DFT results

Compound, Space group, Theory, Result
tetragonal CuHoAs2, P4/nmm, DFT-r2SCAN, unit cell volume (Z = 2) 147.0 Å³; volume per atom 18.38 Å³
wurtzite LiCl, -, rSCAN, unit cell volume 82.28 Å³; number of atoms in the cell 4
BaTaO3, Pm-3m, AM05, unit cell volume 67.61 Å³; number of atoms in the cell 5; volume per atom 13.52 Å³
Cr3Si-type HgTi3, -, PET-OMAD-S (machine-learned potential), unit cell volume 134.0 Å³; number of atoms in the cell 8
monoclinic GaAl3Sb4O16, C2, DFT-r2SCAN, unit cell volume 489.5 Å³; number of formula units Z 2
Ir3Si7, Im-3m, DFT-r2SCAN, unit cell volume (Z = 4) 590.4 Å³
Sc2AlInO6, P21/c, DFT-r2SCAN, unit cell volume 211.1 Å³; number of formula units Z 2; volume per atom 10.56 Å³
rhombohedral Fe6Ti7, R-3m, EAM (force field), "unit cell volume (hexagonal axes, 39 atoms) 561.4 Å³"
orthorhombic AlHSe, Pnnm, r2SCAN+rVV10, unit cell volume 225.5 Å³; number of formula units Z 4
cubic SnCu4Mn, F-43m, DFT-r2SCAN, unit cell volume (24 atoms) 331.9 Å³
Na2CdSiS4, I-42m, DFT (LDA), unit cell volume 309.9 Å³; number of formula units Z 2
hexagonal Fe3Ti2Si, P6_3/mmc, DFT-r2SCAN, unit cell volume 154.8 Å³; number of atoms in the cell 12
rhombohedral ZnGeN2, R3m, DFT-PBEsol, unit cell volume (hexagonal axes) 140.0 Å³; number of formula units Z 3
cubic Li2S, -, DFT-r2SCAN, unit cell volume (Z = 4) 184.8 Å³
cubic TiC, -, AM05, unit cell volume (Z = 4) 78.90 Å³
A15 V3Si, Pm-3n, PET-OMat-S (machine-learned potential), unit cell volume (8 atoms) 103.9 Å³
TlB2F7, R-3m, r2SCAN0, unit cell volume (hexagonal axes) 458.7 Å³; number of atoms in the cell 30
zinc-blende CdTe, -, DFT-PBEsol, unit cell volume (Z = 4) 274.8 Å³; volume per atom 34.35 Å³
rhombohedral CsSbI6, R-3m, PET-OMat-S (machine-learned potential), unit cell volume (hexagonal axes) 1138 Å³; number of formula units Z 3
cubic Fe3Cu4YO12, Im-3, DFT-r2SCAN, unit cell volume 388.4 Å³; number of formula units Z 2
rhombohedral Nb2Pb2BaO8, R3m, MACE-MPA-0 (machine-learned potential), unit cell volume (hexagonal axes) 696.5 Å³; number of formula units Z 3
trigonal Ag2BaSe2, P-3m1, AM05, unit cell volume (5 atoms) 127.5 Å³
Ag2AuZn2, Immm, DFT-r2SCAN, unit cell volume (Z = 2) 166.2 Å³
NiPd2O3, Pmm2, r2SCAN+U, unit cell volume 554.4 Å³; number of formula units Z 8